Computed values

MnSbSe2I (space group C2/m), Sn at the Sb position, with 25% tin
functional: DFT-PBEsol
calculated E_gap (HOMO-LUMO): 0.000 eV
calculated width of the largest electronic gap close to E_F: 0.523 eV

LaP3O9 (space group P2_1/c)
functional: hybrid DFT (HSE06)
calculated E_g (direct): 7.63 eV

CrFe3O6 (space group R3), with the lattice vectors of TiFe3O6
functional: DFT-PBE
magnetization M: 0.76 Bohr magnetons per atom

CaZnSn (space group P6_3mc)
functional: DFT-PBEsol
phonon-limited resistivity along the most conductive direction at 300 K: 21.82 uOhm cm
resistivity anisotropy ρ_max/ρ_min: 2.21
Ziman resistivity ρ_e-ph at T = 77 K: 4.73 uOhm cm
phonon-limited temperature coefficient of resistivity α (300 K): 0.354 % per K
electron momentum relaxation time at 300 K (Drude model): 37.5 fs
Drude plasma frequency ω_p from PBEsol: 2.21 eV